Computed values

We ran MACE-MPA-0 (machine-learned potential) on BiNOTh2 in I-4m2, #119 and found that its unit-cell volume is 215.3 Å³, its number of atoms in the cell is 10 and its volume per atom is 21.53 Å³.

When B4O12Si3 in P1, #1 is calculated with r²SCAN+rVV10, the unit-cell volume is 231.6 Å³ and the number of atoms in the cell is 19.

When CCrGaNb in P6_3mc, #186 is calculated with PBEsol, the unit-cell volume (Z = 2) is 100.2 Å³.

When CaO6Sr5 in C2/m, #12 is calculated with r2SCAN, the unit-cell volume is 398.4 Å³ and the number of formula units Z is 2.

We ran r²SCAN+rVV10 on C10H10AgClN4O4S in P2_12_12, #18 and found that its unit-cell volume is 653.5 Å³ and its number of formula units Z is 2.

When ScSbSe3 in R3m is calculated with r²SCAN+D4, the unit-cell volume (hexagonal axes) is 384.8 Å³, the number of formula units Z is 3 and the volume per atom is 25.65 Å³.

When Hf2MgN4Zr in I4/mmm, #139 is calculated with r2SCAN, the unit-cell volume (Z = 2) is 182.2 Å³.

We ran r²SCAN+rVV10 on Nb2O7Zr in Pmmm, #47 and found that its unit-cell volume is 122.5 Å³ and its number of formula units Z is 1.